| crystal | symmetry | system | method | remark | lowest zone-centre optic mode frequency (negative when imaginary) [cm⁻¹] |
|---|---|---|---|---|---|
| CrAu4 | I4/m | - | r2SCAN | not the ground state | 65.76 |
| CaMnSi2O6 | R-3 | -3% uniaxial strain along [11-20] | SevenNet-l3i5 (machine-learned potential) | - | 111.5 |
| In3GaP3As | Pm | - | PBEsol | - | 52.91 |
| ZrMo2SiC4 | P3m1 | - | SevenNet-l3i5 (machine-learned potential) | doubtful: it relaxed to a cell whose proportions differ from the given one's by over 8% | 73.77 |
| In2SiSTe2 | P3m1 | - | PET-MAD-S 1.6 (machine-learned potential) | - | 55.73 |
| AlVO4 | F-43m | (001)-plane biaxial strain: -1% | BLYP+U | - | -30.99 |
| YScIn2N4 | P4mm | (001)-plane biaxial strain: +2% | HSE06 | - | 48.18 |
| SrAu4Sb2 | R-3m | - | PET-MAD-S 1.6 (machine-learned potential) | - | -35.65 |
| 8H-ZnS | P6_3mc | (10-10)-plane biaxial strain: -1.2% | Stillinger-Weber (force field) | - | 32.48 |
| Pb4GeSe2Te3 | R3m | - | PET-OMat-S (machine-learned potential) | - | 11.45 |
| Hg4ZnSe2Te3 | R3m | (11-20)-plane biaxial strain: -1% | PET-OMat-S+D3(BJ) (machine-learned potential) | - | 14.94 |
| WPdSi2 | P4/mmm | - | PET-OMAD-S (machine-learned potential) | - | 47.54 |
| K5H4F | R-3m | +1.2% shear deformation between [0001] and [11-20] | HSE06 | - | 49.14 |
| Ga3AlPAs3 | R3m | on the lattice of In3AlPAs3 | r2SCAN | - | 54.21 |
| Hg2Zn3SSe4 | R3m | under biaxial strain of +3.6% in the (11-20) plane, other dimensions fixed | PET-OMAD-S (machine-learned potential) | - | 22.51 |
| Rh3Ir | Pm-3m | +3% uniaxial strain along [001], other dimensions held | r2SCAN | - | 136.8 |
| BaMnPF | P4/nmm | - | HSE06 | - | 66.29 |
| Rb2CaMgF6 | Fm-3m | external pressure of 4.5 GPa | SevenNet-0+D3(BJ) (machine-learned potential) | - | 67.98 |
| monoclinic wolframite-type CuWO4 | P2/c | +3% biaxial strain in the (010) plane, other dimensions held | PBEsol | not the ground state | 79.74 |
| LiZn2ScSe4 | I-42m | - | r2SCAN | - | 70.85 |
| Al3GaP2As2 | Amm2 | +1.6% uniaxial deformation along [100], cell otherwise fixed | PBEsol | - | 74.23 |
| Mg2Y2LuIn | P-3m1 | (0001)-plane biaxial strain: +1.5% | HSE06 | - | 76.25 |
| Sc5PdIn4 | P4/mmm | - | PBEsol | - | 48.39 |
| MnV4Co2Pd | I4/mmm | - | r2SCAN | doubtful | 18.56 |